yttrium cobalt titanium oxide (Y2CoTiO6) in P2_1/c, no. 14 by r²SCAN+U → volume of the conventional unit cell (Z = 2) 227.8 Å³
B2 YIr in Pm-3m by PBEsol → unit cell volume (Z = 1) 38.75 Å³, volume per atom 19.38 Å³
brookite TiO2 in Pbca by rigid-ion Morse (force field) → unit-cell volume 259.5 Å³, number of formula units Z 8, volume per atom 10.81 Å³
Fe-Pt compound Fe5Pt2 in I4/mmm, no. 139 by r2SCAN → cell volume (Z = 2) 181.3 Å³
vanadium titanium carbide (VTiC) in R3m, no. 160 by rev-vdW-DF2 → unit cell volume (hexagonal axes) 107.2 Å³, number of atoms in the cell 9, volume per atom 11.91 Å³
Rb2AgI3 in P-3m1 by PBEsol → conventional cell volume (Z = 1) 235.3 Å³
hafnium zirconium niobium nitride (HfZrNbN3) in I4mm, no. 107 by PBEsol → unit-cell volume 135.1 Å³, number of atoms in the cell 12
Ru-Co-Ni-Al compound RuCo2Ni2Al5 in Cm, no. 8 by MACE-MPA-0 (machine-learned potential) → cell volume 244.4 Å³, number of formula units Z 2
hawleyite (cadmium sulfide) by MACE-MPA-0 (machine-learned potential) → volume of the unit cell (8 atoms) 210.4 Å³
LiTaO3 in Cmcm by PET-MAD-S 1.6 (machine-learned potential) → cell volume 275.8 Å³, number of atoms in the cell 20
CdLiCsTeSe in C222_1, no. 20 by HSE06 → unit-cell volume (Z = 4) 641.0 Å³
magnesium manganese phosphide (MgMn2P2) in P-3m1, no. 164 by r²SCAN+rVV10 → unit cell volume 86.30 Å³, number of atoms in the cell 5, volume per atom 17.26 Å³